Computed values

We ran PET-OMat-S (machine-learned potential) on Fe2CoCu in P2/m, No. 10 and found that its volume of the conventional unit cell (4 atoms) is 45.99 Å³. We ran PBEsol on PbCl2-type cadmium(II) fluoride and found that its unit-cell volume (12 atoms) is 144.3 Å³. When Cr5Ge3 in I4/mcm, No. 140 is calculated with r2SCANh, the cell volume V is 493.4 Å³, the number of formula units Z is 4 and the volume per atom is 15.42 Å³. We ran r²SCAN on LuSc(BO3)2 in R-3, No. 148 and found that its unit-cell volume (hexagonal axes) is 318.6 Å³, its number of atoms in the cell is 30 and its volume per atom is 10.62 Å³. When Pt4AuZn in P4/mmm is calculated with r²SCAN, the conventional cell volume is 91.56 Å³ and the number of formula units Z is 1. We ran PET-MAD-S 1.6 (machine-learned potential) on TiAgAl3 in P3m1 and found that its conventional cell volume (Z = 1) is 89.23 Å³. When BaSrZrSnO6 in P4_2/m, No. 84 is calculated with MACE-MPA-0 (machine-learned potential), the conventional cell volume is 291.1 Å³ and the number of atoms in the cell is 20. When Cs3AuSn4 in Pmmn, No. 59 is calculated with r²SCAN, the unit cell volume is 702.1 Å³, the number of atoms in the cell is 16 and the volume per atom is 43.88 Å³. We ran r²SCAN on FeCoB in Fmmm, No. 69 and found that its conventional cell volume (Z = 8) is 211.9 Å³. When L12 Fe3Ni is calculated with PET-OMat-S (machine-learned potential), the unit cell volume (Z = 1) is 46.35 Å³ and the volume per atom is 11.59 Å³. When AgTcO4 (silver pertechnetate) in I4_1/amd, No. 141 is calculated with r2SCAN+rVV10, the unit cell volume (Z = 4) is 359.8 Å³. When 1T-tin(IV) selenide is calculated with r2SCAN0, the conventional cell volume (3 atoms) is 82.53 Å³ and the volume per atom is 27.51 Å³. When Ca2NH (calcium nitride hydride) in P-3m1, No. 164 is calculated with r2SCAN+D3(BJ), the unit cell volume is 63.81 Å³, the number of formula units Z is 1 and the volume per atom is 15.95 Å³. When CuAu-ordered GaAlN2 in P-4m2 is calculated with WC, the cell volume V is 44.13 Å³ and the number of formula units Z is 1. We ran HSE06 on MgNi2O3 in P4/mmm, No. 123 and found that its unit-cell volume is 218.9 Å³ and its number of atoms in the cell is 24. When YCo3H2 in R-3m is calculated with r²SCAN, the unit cell volume (hexagonal axes) is 580.5 Å³, the number of formula units Z is 9 and the volume per atom is 10.75 Å³. When Ti5Ag3 in P-4m2, No. 115 is calculated with PET-OMat-S (machine-learned potential), the unit cell volume is 136.5 Å³, the number of atoms in the cell is 8 and the volume per atom is 17.06 Å³. When BaSrIrBiO6 in P1 is calculated with HSEsol, the volume of the conventional unit cell is 143.9 Å³, the number of formula units Z is 1 and the volume per atom is 14.39 Å³. We ran r²SCAN on ScTiAl2 in P4/mmm, No. 123 and found that its volume of the unit cell (Z = 1) is 70.36 Å³. We ran PBEsol on ThCr2Si2-type BaCu2S2 and found that its cell volume (10 atoms) is 185.2 Å³. When La3Pt4In4 in Immm, No. 71 is calculated with r²SCAN, the volume of the conventional unit cell is 513.3 Å³ and the number of atoms in the cell is 22. We ran PET-OMAD-S (machine-learned potential) on PdSnS in P2_13, No. 198 and found that its unit-cell volume (12 atoms) is 227.6 Å³ and its volume per atom is 18.96 Å³. When TeSeO6 in R-3, No. 148 is calculated with PET-MAD-S 1.6 (machine-learned potential), the volume of the conventional unit cell (hexagonal axes) is 250.1 Å³ and the number of atoms in the cell is 24. When V4SiN3 in P6_3/mmc, No. 194 is calculated with PBEsol, the unit-cell volume is 155.7 Å³ and the number of formula units Z is 2.